## tetragonal LaSbOTe2 (space group P4/nmm)
r2SCAN+rVV10 results
volume of the conventional unit cell (10 atoms): 279.2 Å³
volume per atom: 27.92 Å³

## orthorhombic Sn2Cd3Se4Te (space group Imm2)
MACE-MPA-0 (machine-learned potential) results
cell volume V: 694.9 Å³
number of atoms in the cell: 20

## cubic PbTiO3 (space group Pm-3m)
GGA-PBEsol results
volume of the unit cell: 60.30 Å³
number of atoms in the cell: 5

## CuSn (space group P6/mmm)
PET-OMat-S (machine-learned potential) results
unit-cell volume: 118.2 Å³
number of atoms in the cell: 6

## orthorhombic Ta3Sn (space group Cmmm)
DFT-LDA results
volume of the unit cell: 142.3 Å³
number of atoms in the cell: 8
volume per atom: 17.78 Å³

## rhombohedral K4Pu3HfS8 (space group R-3m)
r2SCAN+rVV10 results
cell volume V (hexagonal axes, 48 atoms): 1233 Å³

## tetragonal LaAgSn2 (space group P4/nmm)
r²SCAN results
unit-cell volume: 212.6 Å³
number of formula units Z: 2

## C40 VSi2
PET-OMat-S (machine-learned potential) results
unit cell volume: 115.3 Å³
number of atoms in the cell: 9
volume per atom: 12.81 Å³

## rhombohedral InGaSe2 (space group R3m)
PBEsol+D3 results
unit-cell volume (hexagonal axes, 12 atoms): 306.6 Å³

## cubic KFe(CO3)2 (space group Pa-3)
r²SCAN results
cell volume (Z = 4): 437.6 Å³

## tetragonal YZrAl6 (space group P4/mmm)
r²SCAN results
volume of the conventional unit cell (Z = 1): 143.8 Å³

## tetragonal Au2ClBr (space group P4/mmm)
GGA-PBE results
unit-cell volume (4 atoms): 85.84 Å³

## orthorhombic La4ZnAg5 (space group Amm2)
r²SCAN results
cell volume V: 519.4 Å³
number of atoms in the cell: 20

## RbCd4As3 (space group R-3m)
GGA-PBE results
conventional cell volume (hexagonal axes, Z = 3): 677.8 Å³
volume per atom: 28.24 Å³

## hexagonal HfAuGa (space group P-62m)
AM05 results
unit cell volume (9 atoms): 158.4 Å³

## rock-salt SrSe (space group Fm-3m)
r²SCAN results
unit cell volume (8 atoms): 247.4 Å³

## In6P2As3Sb (space group P3m1)
r²SCAN results
unit cell volume (Z = 1): 277.5 Å³

## hexagonal HfCo6Si6 (space group P6/mmm)
PET-OMat-S (machine-learned potential) results
unit-cell volume: 155.8 Å³
number of atoms in the cell: 13
volume per atom: 11.99 Å³

## rhombohedral TaNb2WC4 (space group R3m)
PET-OMat-S (machine-learned potential) results
unit cell volume (hexagonal axes, 24 atoms): 267.4 Å³
volume per atom: 11.14 Å³

## rhombohedral InAlN2 (space group R-3m)
GGA-PBEsol results
unit cell volume (hexagonal axes, 12 atoms): 125.0 Å³

## rhombohedral Rh2Co4Pt (space group R3m)
GGA-PBEsol results
unit cell volume (hexagonal axes, Z = 3): 257.8 Å³

## monoclinic Fe6Al8Si3Te8 (space group P2/c)
r²SCAN results
conventional cell volume: 1124 Å³
number of atoms in the cell: 50

## wurtzite AlN (space group P63mc)
r²SCAN results
unit cell volume: 41.61 Å³
number of atoms in the cell: 4

## monoclinic Zr2Ta2C3 (space group C2/m)
HSE03 results
cell volume (14 atoms): 187.4 Å³

## SrHfTeO6 (space group P312)
r²SCAN results
unit-cell volume: 132.4 Å³
number of atoms in the cell: 9

## beta1-NiZn (space group P4/mmm)
r²SCAN results
conventional cell volume (2 atoms): 23.20 Å³

## tetragonal Ag2InAlTe4 (space group I-4)
r2SCAN+rVV10 results
volume of the unit cell: 509.0 Å³
number of formula units Z: 2
volume per atom: 31.81 Å³

## tetragonal GdYN2 (space group P4/mmm)
MACE-MPA-0 (machine-learned potential) results
cell volume V (Z = 1): 60.80 Å³

## Te2P2S (space group R-3m)
r2SCAN+D4 results
unit cell volume (hexagonal axes): 349.8 Å³
number of formula units Z: 3

## rhombohedral NaRhF6 (space group R-3)
r²SCAN results
cell volume (hexagonal axes): 339.4 Å³
number of atoms in the cell: 24
volume per atom: 14.14 Å³

## ZnAl2B6 (space group P6/mmm)
AM05 results
volume of the conventional unit cell (Z = 1): 76.87 Å³

## cubic Th3In (space group Pm-3m)
r²SCAN results
cell volume (Z = 1): 121.7 Å³